First-principles data

r2SCAN predicts that Cu2SrZn10 [Fmmm, No. 69] has a bare Drude plasma energy of 5.90 eV, a minimum principal-axis bare plasma energy ħω_p,min of 5.48 eV, a lowest plasmon energy of 11.85 eV, a Q_LSP (−ε′/ε″) at 633 nm of 0.69, a solar-weighted absorptance of an optically thick sample of 24 % and a daylight transmission at 10 nm thickness of 18 %.